Calculated properties

Compound	Symmetry	System	Theory	Remark	Density of states N(E) averaged over approximately E<sub>F</sub> ± 0.4 eV [states/eV per atom]	Spin polarization near the Fermi level [%]	Maximum local spin moment [Bohr magnetons]	Total energy per atom referenced to zero strain [meV/atom]	Average in-plane stress (tensile positive) [GPa]
CoRu<sub>5</sub>Sn<sub>6</sub>	C2/m, #12	+1.2% biaxial strain parallel to (001)	HSE06 hybrid DFT	doubtful: the cell isn't fully relaxed	0.333	-28.22	1.986	-19.63	2.593